Crystal, Space group, Functional, Result
CsRb4CuSb2, R-3m, PBEsol, unit cell volume (hexagonal axes) 943.4 Å³; number of atoms in the cell 24; volume per atom 39.31 Å³
orthorhombic Y7Ge, "Pnma, no. 62", r2SCAN, volume of the conventional unit cell (Z = 4) 1013 Å³
Cd5SeTe4, Imm2, SCAN+rVV10, unit-cell volume (20 atoms) 661.8 Å³
tetragonal Pd6CuPb, "P4/mmm, no. 123", r2SCAN, unit cell volume 124.1 Å³; number of atoms in the cell 8
orthorhombic Hf2NiCu, "Amm2, no. 38", PBEsol, cell volume 128.4 Å³; number of atoms in the cell 8
tetragonal Ni12ZnSb3, "P4/mmm, no. 123", r2SCAN, conventional cell volume (16 atoms) 194.7 Å³
orthorhombic LaNb3O6, "Immm, no. 71", r2SCAN, unit cell volume (Z = 4) 514.0 Å³
trigonal SrMg2As2, "P-3m1, no. 164", SOGGA, conventional cell volume 122.2 Å³; number of atoms in the cell 5